Calculated properties

| compound | space group | functional | phonon contribution to the entropy (T = 50 K) [J/(mol K)] | phonon contribution to the entropy (T = 100 K) [J/(mol K)] | phonon contribution to the entropy (T = 200 K) [J/(mol K)] | phonon contribution to the entropy (T = 298 K) [J/(mol K)] | phonon contribution to the entropy (T = 600 K) [J/(mol K)] | phonon contribution to the entropy (T = 1000 K) [J/(mol K)] |
|---|---|---|---|---|---|---|---|---|
| Ru4Sr7O19 | C2/m, monoclinic | DFT-r2SCAN | 60 | 207 | 486 | 708 | 1173 | 1539 |